Simulation summary

According to DFT (r2SCAN), a neutral In vacancy (V_In) (site 2 of 2) in Ag₁₅In₄Sn (P4/mmm, tetragonal) (supercell size: 40 atoms) has an average DOS within approximately ±0.4 eV of the Fermi level of 0.294 states/eV per atom.
At the DFT (LDA) level, Na substituting for In in Nb3In (Pm-3n) (1 in 8) shows an average DOS within approximately ±0.4 eV of the Fermi level of 1.329 states/eV per atom.
At the HISS level, a W-on-Nb substitution (W_Nb) (site 2 of 2) in Ta₂Nb₃VN₆ (P-6m2, hexagonal) (on 1 of 12 sublattice sites) shows an average DOS within approximately ±0.4 eV of the Fermi level of 0.119 states/eV per atom.
According to DFT (r2SCAN), neutral antisite Zr on the vanadium sublattice (Zr_V) in ZrVRh₆ (P4/mmm, tetragonal) (supercell size: 32 atoms) has an average DOS within approximately ±0.4 eV of the Fermi level of 0.741 states/eV per atom.
According to DFT (r2SCAN), SrCa2CuSi2O8 (P-3m1) has an average DOS within approximately ±0.4 eV of the Fermi level of 0.182 states/eV per atom, a spin polarization P close to the Fermi level of -100 % and a largest atomic spin magnetic moment of 0.731 μB.
At the DFT (r2SCAN) level, NbCoNiAl (P-43m, cubic) (remark: doubtful) shows an average DOS within approximately ±0.4 eV of the Fermi level of 0.505 states/eV per atom and an E − E(F-43m ordering) of -32.89 meV per atom.
According to DFT (PBEsol), a neutral N vacancy (V_N) in BaPdN (P4₂/mmc, tetragonal) (supercell size: 24 atoms) has an average DOS within approximately ±0.4 eV of the Fermi level of 0.528 states/eV per atom.
At the DFT (r2SCAN) level, a neutral Ti vacancy (V_Ti) in YTiPt₆ (P4/mmm, tetragonal) (supercell size: 32 atoms) shows an average DOS within approximately ±0.4 eV of the Fermi level of 0.622 states/eV per atom.